[HSE06] Y3SbO7 in Cmcm, No. 63: electron Fermi-surface complexity factor calculated with the HSE06 hybrid functional = 0.9, HSE06 conduction-band effective mass in the light-mass direction = 0.54 m_0, HSE06 electron effective mass along the heaviest direction = 0.59 m_0, minimum vertical separation between the two lowest conduction bands near the CBM (HSE06) = 1.52 eV, assured HSE06 conduction-band complexity factor = 0.9, assured conduction-band density of states effective mass at the HSE06 level = 0.55 m_0
[HSE06] InGa3O6 in P-1: electron Fermi-surface complexity factor calculated with the HSE06 hybrid functional = 1, HSE06 conduction-band effective mass in the light-mass direction = 0.26 m_0, HSE06 electron effective mass along the heaviest direction = 0.27 m_0, assured HSE06 conduction-band complexity factor = 1, assured conduction-band density of states effective mass at the HSE06 level = 0.26 m_0, minimum direct CB1–CB2 splitting near the CBM (HSE06, up to 5 eV) = 3.72 eV
[HSE06] ordered Sn0.25Ge0.75O2 in Immm, No. 71: electron Fermi-surface complexity factor calculated with the HSE06 hybrid functional = 1, HSE06 conduction-band effective mass in the light-mass direction = 0.22 m_0, HSE06 electron effective mass along the heaviest direction = 0.30 m_0, assured HSE06 conduction-band complexity factor = 1, assured conduction-band density of states effective mass at the HSE06 level = 0.26 m_0, minimum direct CB1–CB2 splitting near the CBM (HSE06, up to 5 eV) = 3.11 eV
[HSE06] pyrochlore praseodymium stannate (remark: without spin-orbit coupling): electron Fermi-surface complexity factor calculated with the HSE06 hybrid functional = 1, HSE06 conduction-band effective mass in the light-mass direction = 0.34 m_0, HSE06 electron effective mass along the heaviest direction = 0.34 m_0, minimum vertical separation between the two lowest conduction bands near the CBM (HSE06) = 1.69 eV, assured HSE06 conduction-band complexity factor = 1, assured conduction-band density of states effective mass at the HSE06 level = 0.33 m_0
[HSE06] SrCdO2 in Pnma, No. 62: electron Fermi-surface complexity factor calculated with the HSE06 hybrid functional = 1, HSE06 conduction-band effective mass in the light-mass direction = 0.30 m_0, HSE06 electron effective mass along the heaviest direction = 0.33 m_0, minimum vertical separation between the two lowest conduction bands near the CBM (HSE06) = 1.49 eV, assured HSE06 conduction-band complexity factor = 1, assured conduction-band density of states effective mass at the HSE06 level = 0.31 m_0